Calculated properties

Task: estimate the MACE-MPA-0 (machine-learned potential) result for Al7Cu4Ni [No. 47].
Answer: volume of the unit cell 189.3 Å³, number of formula units Z 1 and volume per atom 15.78 Å³